Calculated properties

* Ti2TaMoCo8 (#156): DFT-PBE unit cell volume (12 atoms) 148.4 Å³
* lithium aluminum nitride (Li3AlN2) (#122): DFT-PBE unit cell volume 215.8 Å³, number of formula units Z 4